DFT results

Q: What does PBEsol give for AsLa3P (space group C2/m)?
A: The cell volume V is 632.1 Å³ and the number of atoms in the cell is 20.

Task: estimate the r2SCANh result for Ca2PdSe (space group R-3m).
Answer: unit-cell volume (hexagonal axes) 308.8 Å³ and number of atoms in the cell 12

Q: What does EAM (force field) give for CuNi3 (space group R-3m)?
A: The unit cell volume (hexagonal axes, 12 atoms) is 133.3 Å³ and the volume per atom is 11.11 Å³.

Task: estimate the r2SCAN result for SnCd4Se5 (space group I-4).
Answer: volume of the unit cell (Z = 2) 610.8 Å³

Q: What does revTPSS give for Cd4SeTe3 (space group P-43m)?
A: The unit cell volume is 269.4 Å³ and the number of formula units Z is 1.

Task: estimate the r2SCAN result for CaO6Sr2U (space group P21/c).
Answer: unit cell volume (Z = 2) 305.0 Å³ and volume per atom 15.25 Å³

Task: estimate the r2SCAN result for chalcopyrite copper indium sulfide (space group I-42d).
Answer: unit-cell volume (Z = 4) 339.2 Å³ and volume per atom 21.20 Å³

Q: What does r2SCAN+rVV10 give for Bi2Cu3La3Sb2 (space group I213)?
A: The unit cell volume is 979.2 Å³ and the number of formula units Z is 4.

Task: estimate the HSEsol result for Ag2Se2Sr (space group I4/mmm).
Answer: volume of the conventional unit cell 227.7 Å³, number of formula units Z 2 and volume per atom 22.77 Å³

Task: estimate the PBEsol result for EuGe2-type calcium disilicide.
Answer: cell volume V (Z = 1) 62.66 Å³

Task: estimate the PBE result for IrCuAl (space group F-43m).
Answer: unit cell volume 185.5 Å³, number of atoms in the cell 12 and volume per atom 15.46 Å³

Task: estimate the r2SCAN result for Sr3W2O9 (space group R-3m).
Answer: conventional cell volume (hexagonal axes) 539.3 Å³ and number of formula units Z 3

Task: estimate the r2SCAN+U+rVV10 result for CaCl6Rb2V (space group Fm-3m).
Answer: unit cell volume 1086 Å³ and number of atoms in the cell 40

Q: What does r2SCAN give for BaTl2Y (space group P4/mmm)?
A: The unit-cell volume is 129.6 Å³ and the number of atoms in the cell is 4.

Q: What does PBEsol give for β-MnNi?
A: The cell volume V is 23.64 Å³ and the number of formula units Z is 1.

Task: estimate the PBEsol result for Np (neptunium) (space group Im-3m).
Answer: unit-cell volume 33.68 Å³ and number of atoms in the cell 2

Q: What does r2SCAN give for Be4OTe3 (space group P-43m)?
A: The unit cell volume (8 atoms) is 141.8 Å³.

Task: estimate the HSEsol+SOC result for Au2BaIn (space group R-3m).
Answer: cell volume V (hexagonal axes) 324.5 Å³ and number of formula units Z 3

Q: What does AM05 give for KLaTi2O6 (space group I-42m)?
A: The volume of the conventional unit cell is 235.0 Å³ and the number of atoms in the cell is 20.

Q: What does PBEsol give for In3Sb2Se6Y (space group Cm)?
A: The unit cell volume (24 atoms) is 655.7 Å³.

Q: What does r2SCAN+rVV10 give for Ag4PtSe3 (space group R-3)?
A: The volume of the unit cell (hexagonal axes) is 3805 Å³ and the number of formula units Z is 24.

Q: What does vdW-DF3-opt1 give for MoTa4W (space group P4/mmm)?
A: The conventional cell volume is 101.7 Å³, the number of atoms in the cell is 6 and the volume per atom is 16.95 Å³.

Q: What does r2SCAN+rVV10 give for B18H16S2 (space group P21/c)?
A: The unit cell volume (Z = 2) is 733.7 Å³.

Task: estimate the r2SCAN+U result for Cu3FeO12Ta3 (space group R-3).
Answer: unit cell volume (hexagonal axes, 57 atoms) 633.8 Å³